Simulation summary

With r2SCAN, we obtain for LiEu$_2$Pd$_4$Si$_3$ [P$\bar{4}$m2, No. 115] an abs(C$_Q$) for Eu of 105 MHz and a position of the highest-frequency peak in the europium NQR spectrum of 31.4 MHz.
Calculations on TiNiGe2 [P4/nmm] with r2SCAN yield an abs(C$_Q$) for Ni of 1.10 MHz and a position of the highest-frequency peak in the nickel NQR spectrum of 0.549 MHz.
With r2SCAN, we obtain for Ca$_2$SnBiN [P4/mmm, No. 123] an abs(C$_Q$) for N of 3.35 MHz and a position of the highest-frequency peak in the nitrogen NQR spectrum of 2.51 MHz.
With r2SCAN, we obtain for ZrPd$_7$Ga$_2$ [I4/mmm, No. 139] an abs(C$_Q$) for Ga of 4.05 MHz and a position of the highest-frequency peak in the gallium NQR spectrum of 2.02 MHz.
With r2SCAN, we obtain for Sc$_2$GaBi [Cmcm, No. 63] an abs(C$_Q$) for Bi of 22.6 MHz and a position of the highest-frequency peak in the bismuth NQR spectrum of 3.76 MHz.
Calculations on Zr$_2$AuIn [P4/mmm, No. 123] with r2SCAN yield an abs(C$_Q$) for In of 266 MHz and a position of the highest-frequency peak in the indium NQR spectrum of 44.4 MHz.
With r2SCAN, we obtain for LaCoRuGa$_2$ [I$\bar{4}$m2, No. 119] an abs(C$_Q$) for Co of 16.5 MHz, a position of the highest-frequency peak in the cobalt NQR spectrum of 3.53 MHz, a principal component of the electric field gradient at the ruthenium site of 7.74 ×10²¹ V/m², a ruthenium electric field gradient (EFG) asymmetry parameter of 0.00, an abs(C$_Q$) for Ru of 86.1 MHz and a position of the highest-frequency peak in the ruthenium NQR spectrum of 25.8 MHz.
Calculations on KBaPSe$_4$ [Pnma, No. 62] with r2SCAN+rVV10 yield an abs(C$_Q$) for Ba of 34.1 MHz, a position of the highest-frequency peak in the barium NQR spectrum of 17.5 MHz, a principal component of the electric field gradient at the phosphorus site of 0.73 ×10²¹ V/m² and a phosphorus electric field gradient (EFG) asymmetry parameter of 0.06.